Computed values

crystal; symmetry; method; result
AgBaYTe3; Cmcm; PBE; unit-cell volume (Z = 4) 789.1 Å³
SnClF; Pnma; HSE06+D3; "cell volume V (12 atoms) 263.8 Å³; volume per atom 21.98 Å³"
Sr2Mn2Pb; Pbam; PBE; "unit-cell volume 287.4 Å³; number of formula units Z 2"
Fe₂PtPdNi₂; P2/m; MACE-MPA-0 (machine-learned potential); "unit cell volume (6 atoms) 79.09 Å³; volume per atom 13.18 Å³"
Y3Sc2InN6; Cmmm; PBEsol; "unit-cell volume 314.0 Å³; number of atoms in the cell 24"
Ba₂HfReO₆; Pmma; r2SCAN; "volume of the unit cell (20 atoms) 278.6 Å³; volume per atom 13.93 Å³"
LaSb₂Te₅; P4/nmm; optB86b-vdW; "volume of the unit cell 500.6 Å³; number of formula units Z 2"
Cu5P2; Ibam; r2SCAN; "cell volume (28 atoms) 346.6 Å³; volume per atom 12.38 Å³"
InGa₂AlN₂Sb₂; Pm; r2SCAN; cell volume (8 atoms) 161.0 Å³
Si5C; Imm2; LDA; "volume of the conventional unit cell 189.7 Å³; number of formula units Z 2"
CuZn₂F₆; P4₂/mnm; r2SCAN; "cell volume V 204.7 Å³; number of atoms in the cell 18; volume per atom 11.37 Å³"
alpha-ZrSi; Pnma; r2SCAN+rVV10; "volume of the unit cell 140.5 Å³; number of formula units Z 4; volume per atom 17.56 Å³"
Th₂Cu; I4/mcm; MACE-MPA-0 (machine-learned potential); "unit cell volume 312.7 Å³; number of formula units Z 4"
Ga4SeS3; P3m1; PET-OMat-S+D3(BJ) (machine-learned potential); "conventional cell volume 178.0 Å³; number of formula units Z 1; volume per atom 22.25 Å³"
Ba₈CuZnGa₂N₈; P-1; optB86b-vdW; conventional cell volume (20 atoms) 439.6 Å³
W₂ZrC₃; P-3m1; PBE; "unit cell volume (6 atoms) 66.96 Å³; volume per atom 11.16 Å³"